r2SCAN meta-GGA run on Tc7C (space group R-3) finished: net magnetization = 0.00 μ_B/atom
r2SCAN+U run on AgCuF3 (space group P21/c) finished: net magnetization = 0.00 μ_B/atom
r2SCAN meta-GGA run on LiCdInO3 (space group Imm2) finished: net magnetization = 0.00 μ_B/atom
rev-vdW-DF2 run on FeMgSe (space group P-3m1) finished: net magnetization = 0.73 μ_B/atom
DFT (PBEsol) run on SrFeO2Cl (space group C2/m), (110) surface, 10.8 Å film (remark: not the ground state) finished: net magnetization = 0.86 μ_B/atom
r2SCAN meta-GGA run on YVO4 (space group P4/nbm) finished: net magnetization = 0.00 μ_B/atom
r2SCAN meta-GGA run on Y10In3As3 (space group P-62m) finished: net magnetization = 0.10 μ_B/atom
r2SCAN+U+rVV10 run on RbVBr3 (space group P63/mmc) finished: net magnetization = 0.00 μ_B/atom
r2SCAN+U run on MgV4O10 (space group Amm2) finished: net magnetization = 0.00 μ_B/atom
revTPSS run on Hf3BC2 (space group Cmcm) finished: net magnetization = 0.00 μ_B/atom
r2SCAN+U run on Sr3CaV4O12 (space group P2/m) finished: net magnetization = 0.00 μ_B/atom
r2SCAN meta-GGA run on Ni2Co3Ru5 (space group Amm2), Amm2 order with 30% unlike pairs finished: net magnetization = 0.74 μ_B/atom
DFT (PBEsol) run on NbFe2 (space group Fd-3m), on the lattice of LuFe2 finished: net magnetization = 0.98 μ_B/atom
r2SCAN+U run on BaCoF4 (space group Cc) finished: net magnetization = 0.00 μ_B/atom
r2SCAN meta-GGA run on Ni4Sb (space group Imma) finished: net magnetization = 0.32 μ_B/atom
r2SCAN+rVV10 run on rhombohedral BiFeO3 (space group R3c), +5.4% shear strain between [0001] and [11-20] finished: net magnetization = 0.00 μ_B/atom [experiment: BiFeO3 (perovskite): saturation moment per atom = 0.01 μB (in a saturating field, 5 K, weak ferromagnetism of canted antiferromagnet, epitaxial film, SQUID magnetometry)]